First-principles data

Formula & Space group & Theory & Result \\
\hline
SnCl2 & P-3m1 & rev-vdW-DF2 & cell volume 89.01 Å³; number of formula units Z 1; volume per atom 29.67 Å³ \\
La$_2$CoFeO$_6$ & Fm$\bar{3}$m & r2SCAN+U & unit cell volume 455.6 Å³; number of atoms in the cell 40; volume per atom 11.39 Å³ \\